r²SCAN+U run on Li2HfWO6 [R3], neutral O vacancy finished: change of the net moment by a vacancy = 2 μB